DFT results

Crystal, Space group, Theory, Result
InAu6La2, Fm-3m, PET-MAD-S 1.6 (machine-learned potential), cell volume 835.0 Å³; number of formula units Z 4
ordered Ga0.5Al0.5As0.5Sb0.5, Pm, r²SCAN, unit-cell volume 208.0 Å³; number of atoms in the cell 8
Sn2Rh3Ba, P6/mmm, r²SCAN+SOC, cell volume 126.7 Å³; number of atoms in the cell 6
Ga6PdMg, P4/mmm, MACE-MPA-0 (machine-learned potential), unit cell volume (8 atoms) 151.7 Å³; volume per atom 18.96 Å³
Sn3SrS4, R-3m, PBEsol, "cell volume (hexagonal axes, Z = 3) 592.8 Å³"
c-Zr3N4, -, r²SCAN, unit cell volume 311.6 Å³; number of atoms in the cell 28; volume per atom 11.13 Å³
Pd2Sr2N, Pmmm, r²SCAN, cell volume V 108.1 Å³; number of atoms in the cell 5
SnSi3, R-3m, r²SCAN, unit cell volume (hexagonal axes) 564.8 Å³; number of formula units Z 6
Pd4SiGe3, I4mm, WC, cell volume 244.5 Å³; number of formula units Z 2; volume per atom 15.28 Å³
ordered HgSi0.25Ge0.75Se, Cm, PBEsol, unit cell volume (24 atoms) 573.2 Å³
Cd4S2SeTe, Amm2, HSE06, unit cell volume 458.4 Å³; number of atoms in the cell 16; volume per atom 28.65 Å³
NaIn3, Pm-3m, AM05, cell volume V (Z = 1) 100.4 Å³
TaPb2ScO6, Amm2, WC, unit cell volume (20 atoms) 270.0 Å³
ordered Sn0.5Ge0.5, R-3m, GFN1-xTB (tight binding), "cell volume V (hexagonal axes, 12 atoms) 343.8 Å³; volume per atom 28.65 Å³"
In3AlAs3Bi, Amm2, PBEsol, unit cell volume 463.6 Å³; number of atoms in the cell 16; volume per atom 28.98 Å³
Zr3SeS, Cmcm, PET-OMat-S (machine-learned potential), unit cell volume (20 atoms) 413.5 Å³